Calculated properties

Formula & Space group & Theory & Remark & Result \\
\hline
TlBa2FeO5 & Cmc2_1 & r2SCAN+U & - & conventional cell volume (Z = 4) 589.7 Å³ \\
corundum-type In2O3 & R-3c & PBEsol+D3(BJ) & - & conventional cell volume (hexagonal axes) 384.8 Å³; number of atoms in the cell 30 \\
IrGe & P2_13 & PBEsol & - & conventional cell volume 115.4 Å³; number of atoms in the cell 8 \\
Bi2BeO4 & Fddd & r2SCANh & - & conventional cell volume (56 atoms) 754.3 Å³ \\
MoHg2P2S2 & P3m1 & r2SCAN+rVV10 & - & conventional cell volume 294.3 Å³; number of atoms in the cell 14 \\
X2-Y2SiO5 & C2/c & HSE06 & - & conventional cell volume 860.8 Å³; number of formula units Z 8 \\
Al5Ga & Cmmm & PET-MAD-S 1.6 (machine-learned potential) & - & conventional cell volume 192.6 Å³; number of atoms in the cell 12; volume per atom 16.05 Å³ \\
SnGe3Si6 & I-4m2 & MS1 & - & conventional cell volume 443.3 Å³; number of formula units Z 2 \\
CaAu4P2 & R-3m & PBEsol & - & conventional cell volume (hexagonal axes, Z = 3) 384.5 Å³; volume per atom 18.31 Å³ \\
Ru2NiAl3 & P4/mmm & HSE06 & - & conventional cell volume (Z = 1) 76.64 Å³; volume per atom 12.77 Å³ \\
SrHfAu2 & P4/mmm & LDA & - & conventional cell volume 84.90 Å³; number of formula units Z 1 \\
Lu5Ge3 & P6_3/mcm & PBE0 & - & conventional cell volume (16 atoms) 370.7 Å³ \\
Cd2HgSeTe2 & Cmc2_1 & r2SCAN & - & conventional cell volume (Z = 4) 796.4 Å³ \\
Ni2GaAl & P4/mmm & PET-OMAD-S (machine-learned potential) & - & conventional cell volume (4 atoms) 47.19 Å³; volume per atom 11.80 Å³ \\
Co4NiCu2 & C2/m & HSE06 & doubtful & conventional cell volume (Z = 2) 168.7 Å³ \\
gamma-MoC & P-6m2 & PET-MAD-S 1.6 (machine-learned potential) & - & conventional cell volume (Z = 1) 20.77 Å³ \\